Within r2SCAN (on a learned potential's structures, which DFT didn't relax again where its forces were small, with any size correction from that potential's own relaxations), PrPaO4 (space group R-3m) (ion: H, by: interstitial, directions: 3) is found to have a 3D percolation barrier for interstitial H migration of 0.2 eV.